* triclinic V$_2$Ti$_4$O$_{11}$ in P$\bar{1}$, temperature: 300: Boltzmann equation in r²SCAN+U (remark: without scattering by spins) mean lattice thermal conductivity in r2SCAN+U at 300 K 4.23 W/(m K), lattice thermal conductivity in its worst direction at 300 K by the Boltzmann equation in r2SCAN+U 3.76 W/(m K), ratio of the best direction's lattice thermal conductivity to the worst's at 300 K by the Boltzmann equation in r2SCAN+U 1.31